Calculated properties

- TaGaBa4O8 (Cmmm): DFT-r2SCAN net moment 0.00 μB/formula unit
- RuFeCaAs2 (I-4m2): DFT-r2SCAN net magnetic moment 0.00 μB per formula unit
- AlSbO4 (I41md): DFT-r2SCAN total magnetic moment per formula unit 0.00 μB
- CuNa3Te2 (Ibam): DFT-r2SCAN total magnetic moment 0.00 μB/formula unit